Computed values

HSE06 run on Al3GaSb2Bi2 (Fmm2) finished: conventional cell volume = 978.9 Å³, number of formula units Z = 4, volume per atom = 30.59 Å³
rev-vdW-DF2 run on VTe4 (C2/c) finished: conventional cell volume (Z = 8) = 1134 Å³, volume per atom = 28.34 Å³
PET-OMat-S (machine-learned potential) run on NiSn3 (P63/m) finished: conventional cell volume (8 atoms) = 182.5 Å³
SevenNet-l3i5+D3(BJ) (machine-learned potential) run on ordered Ga0.75Al0.25Se0.5S0.5 (P3m1) finished: conventional cell volume = 185.2 Å³, number of atoms in the cell = 8, volume per atom = 23.15 Å³